Computed values

EuH$_6$Pt$_2$ in P4/mmm, No. 123
functional: DFT-r2SCAN
calculated bandgap energy: 0.00 eV

InOs$_2$Ta in Fm$\bar{3}$m, No. 225
functional: HSE12s
remark: doubtful
calculated bandgap energy: 0.28 eV

GdV2O4 in Pnma
functional: DFT-HSE06
calculated bandgap energy: 1.62 eV

GeAs4Se7 in P-3m1
functional: GW (G₀W₀@r²SCAN)
calculated bandgap energy: 0.67 eV